Simulation summary

Formula; Space group; System; Functional; Remark; γ_surf [J/m²]
Ba1 Ca2 Mg1; P4mm, No. 99; (1 1 0) facet, thickness t = 8.7 Å; DFT-HSE06; doubtful: it includes the strain energy of another functional's geometry; 0.43